{"compound": "Li₂TbAl", "space_group": "Fm-3m, No. 225", "system": "temperature: 300, doping: 20", "method": "a constant relaxation time in PBEsol with spin-orbit coupling", "thermopower at room temperature for electron doping of 10²⁰ cm⁻³ within the constant scattering time approximation [uV/K]": -11, "CRTA Seebeck coefficient α at a p-type carrier density of 10²⁰ cm⁻³ and 300 K [uV/K]": -10}